{"compound": "ZnScNb2N5", "space_group": "Cm", "method": "r2SCAN meta-GGA", "volume of the unit cell [Å³]": 1494, "number of formula units Z": 14}
{"compound": "MgCdGe2O4", "space_group": "Pmm2", "method": "MACE-MPA-0 (machine-learned potential)", "volume of the unit cell [Å³]": 123.8, "number of formula units Z": 1}
{"compound": "perovskite KMgF3", "method": "DFT-LDA", "volume of the unit cell (Z = 1) [Å³]": 61.03}
{"compound": "BaLaFeRuO6", "space_group": "P-42c", "method": "SevenNet-0 (machine-learned potential)", "volume of the unit cell [Å³]": 259.6, "number of atoms in the cell": 20}
{"compound": "Au2AgZn", "space_group": "Pm", "method": "DFT (PBEsol)", "volume of the unit cell (4 atoms) [Å³]": 64.72}
{"compound": "Rb24Pb7AsF48", "space_group": "P1", "method": "r2SCAN meta-GGA", "volume of the unit cell [Å³]": 1607, "number of atoms in the cell": 80}
{"compound": "Ba2Hg", "space_group": "I4/mmm", "method": "r2SCAN meta-GGA", "volume of the unit cell [Å³]": 274.3, "number of atoms in the cell": 6}
{"compound": "In3Al2GaP6", "space_group": "Cm", "method": "GFN1-xTB (tight binding)", "volume of the unit cell (Z = 2) [Å³]": 570.5, "volume per atom [Å³]": 23.77}